First-principles data

Crystal; Symmetry; Method; Result
Na5ErMo4O16; I41/a; r²SCAN; "electron mass m* in the basal (ab) plane 3.6 m₀; me*[001] 7.1 m₀"
Mg2Ga3CrS8; R-3m; r²SCAN; "electron mass m* in the basal (ab) plane 0.43 m₀; me*[001] 0.38 m₀"
Na2ZrSe2S; C2/m; r²SCAN; "electron m* (∥ b) 0.53 m₀; electron mass 9° off the [101] direction 0.63 m₀; electron mass 7° off the [10−1] direction 1.6 m₀"
MnSb4Se7; C2/m; r2SCAN+rVV10; "electron m* (∥ b) 0.12 m₀; me* at 4° from a 0.15 m₀; electron effective mass at 4° from the normal to the ab plane 0.55 m₀"
SrBi3Fe3TiO12; R3; r2SCAN+U; electron mass m* in the basal (ab) plane 9.7 m₀
C6H12CoN8O8; P-1; r2SCAN+rVV10; effective electron mass along a direction 13° from [010] 36 m₀
K3LuCl6; R-3; r2SCAN+rVV10; "electron mass m* in the basal (ab) plane 0.49 m₀; me*[001] 0.65 m₀"
CoCm2(SO4)2(TeO3)2; P-1; r2SCAN+U; me* at 2° from a 10 m₀
Y3Mn2Sb3O14; R-3m; r2SCAN+U; "electron mass m* in the basal (ab) plane 0.40 m₀; me*[001] 0.46 m₀"
Zn3CrN4; Pmn21; r²SCAN; "me*[001] 1.5 m₀; electron effective mass along [100] 1.9 m₀; electron m* (∥ b) 3.2 m₀"
InSbSeS2; P21/m; r2SCAN+rVV10; "electron m* (∥ b) 0.19 m₀; electron mass 11° off the [10−1] direction 0.33 m₀; electron mass 2° off the [101] direction 1.5 m₀"
ZnSiAsP; Cc; r²SCAN; "me* at 2° from a 0.28 m₀; electron m* (∥ b) 0.29 m₀; electron effective mass at 2° from the normal to the ab plane 0.91 m₀"